CaMgAgY [F-43m], +3.6% uniaxial strain along [110] by optB88-vdW -> lowest optical phonon frequency at Γ (imaginary shown as negative) 73.06 cm^-1
RbZnSbCl6 [P312] by PET-OMAD-S+D3(BJ) (machine-learned potential) -> lowest optical phonon frequency at Γ (imaginary shown as negative) -30.29 cm^-1
AgCo7 [P4/mmm] by SevenNet-l3i5 (machine-learned potential) -> lowest optical phonon frequency at Γ (imaginary shown as negative) 67.87 cm^-1
Co2PdPt5 [I4/mmm], +2.4% uniaxial strain along [001] by r2SCAN -> lowest optical phonon frequency at Γ (imaginary shown as negative) 59.31 cm^-1
TaNbRu4Pt2 [I4/mmm] by HSE06 -> lowest optical phonon frequency at Γ (imaginary shown as negative) 77.87 cm^-1
lanthanum(II) bromide [R3m], +1.2% (0001) biaxial strain by r2SCAN+D3(BJ) -> lowest optical phonon frequency at Γ (imaginary shown as negative) 71.95 cm^-1
CoPt2Cu5 [I4/mmm] by MACE-MPA-0 (machine-learned potential) -> lowest optical phonon frequency at Γ (imaginary shown as negative) 71.82 cm^-1
Y3Co2Ga [P4/mmm], -0.75% (001) biaxial strain by r2SCAN -> lowest optical phonon frequency at Γ (imaginary shown as negative) 78.06 cm^-1
W2Mo2Ir3Pt [Cmm2] by PBEsol -> lowest optical phonon frequency at Γ (imaginary shown as negative) 103.5 cm^-1, EPC constant λ 0.313, conduction-electron mean free path at 300 K 10.04 nm
burnt lime, (111) plane strained biaxially by +1.6%, remaining dimensions unchanged by LDA -> lowest optical phonon frequency at Γ (imaginary shown as negative) 267.0 cm^-1, ⟨ε∞⟩ 3.857, mean long-wavelength refractive index 1.964, refractive index difference ne − no -0.007 [measured: unstrained CaO (Fm-3m): electronic permittivity 3.27; unstrained CaO (lime, cubic, Fm-3m): refractive index 1.84 (at 589 nm)]
TiRu2 [Fd-3m] by PBEsol -> lowest optical phonon frequency at Γ (imaginary shown as negative) -59.64 cm^-1
SrRhGa6 [P4/mmm] by PBEsol -> lowest optical phonon frequency at Γ (imaginary shown as negative) 64.04 cm^-1, ab-plane electron-phonon resistivity at 300 K 16.85 uOhm cm, phonon-induced electrical resistivity in the c direction at 300 K 33.58 uOhm cm, EPC constant λ 0.493, conduction-electron mean free path at 300 K 7.569 nm
MgZrZn2 [Amm2] by PBEsol -> lowest optical phonon frequency at Γ (imaginary shown as negative) 98.90 cm^-1, EPC constant λ 0.630, conduction-electron mean free path at 300 K 3.682 nm
LuScCS [R3m] by PET-OMat-S (machine-learned potential) -> lowest optical phonon frequency at Γ (imaginary shown as negative) 146.6 cm^-1
α-PbO2-type germanium(IV) oxide [Pbcn] by r2SCAN -> lowest optical phonon frequency at Γ (imaginary shown as negative) 199.3 cm^-1
Hf2RhAl3 [R-3m] by PBEsol -> lowest optical phonon frequency at Γ (imaginary shown as negative) 107.5 cm^-1, ab-plane electron-phonon resistivity at 300 K 47.59 uOhm cm, phonon-induced electrical resistivity in the c direction at 300 K 24.01 uOhm cm, EPC constant λ 0.418, conduction-electron mean free path at 300 K 4.425 nm
TiTa2Nb3 [P4/mmm] by PBEsol -> lowest optical phonon frequency at Γ (imaginary shown as negative) 52.53 cm^-1
NaVOBr3Cl [P1] by r2SCAN+rVV10 -> lowest optical phonon frequency at Γ (imaginary shown as negative) 25.20 cm^-1
Al8P7As [R3m] by PBEsol -> lowest optical phonon frequency at Γ (imaginary shown as negative) 45.51 cm^-1, ⟨ε∞⟩ 8.444, directionally averaged lattice thermal conductivity κL at 300 K 43.98 W/(m K), lattice thermal conductivity perpendicular to the c axis at 300 K 51.98 W/(m K), c-axis component of the lattice thermal conductivity tensor at 300 K 28.00 W/(m K), orientation-averaged phonon thermal conductivity at 300 K for isotopically pure material 43.98 W/(m K)
HfZrAsP [R3m] by PBEsol -> lowest optical phonon frequency at Γ (imaginary shown as negative) 144.1 cm^-1
Ba2SrP2O6 [C2/m], in the unit cell of Ba2SrB2O6 by PBEsol -> lowest optical phonon frequency at Γ (imaginary shown as negative) -530.0 cm^-1
Li3InAl2Se6 [I-4] by r2SCAN -> lowest optical phonon frequency at Γ (imaginary shown as negative) 46.02 cm^-1, ⟨ε∞⟩ 4.845, mean long-wavelength refractive index 2.201, refractive index difference ne − no 0.058
CaLa2Ga3 [P4/mmm], +2.4% axial strain along [001] at fixed cross-section by HSE06 -> lowest optical phonon frequency at Γ (imaginary shown as negative) 57.12 cm^-1
Al4GeO8 [C2/m], uniaxial [100] strain of +2% by PBEsol -> lowest optical phonon frequency at Γ (imaginary shown as negative) 165.8 cm^-1, ⟨ε∞⟩ 3.255, mean long-wavelength refractive index 1.804